With r2SCAN, we obtain for K$_2$GeSe$_3$ [P$\bar{1}$] a crystal density of 3.36 g/cc, an energy above the convex hull of competing phases of -14 meV/atom and a cohesive energy per atom of 3.21 eV/atom. Measurements on it find a density of 3.48 g/cm³ (triclinic, directly measured density). With r2SCAN, we obtain for La5Rh2Ge [I4/mcm] (remark: elastically unstable) a crystal density of 7.38 g/cc. With r2SCAN, we obtain for arsenopyrite FeAsS a crystal density of 6.34 g/cc and a cohesive energy per atom of 3.86 eV/atom. In experiments on FeAsS (P21/c), the density is 6 g/cm³ (arsenopyrite, specific gravity). Calculations on BiAlSe$_2$F$_4$ [P1] with r2SCAN+rVV10 yield a crystal density of 5.37 g/cc, an energy above the convex hull of competing phases of 69 meV/atom and a cohesive energy per atom of 4.33 eV/atom.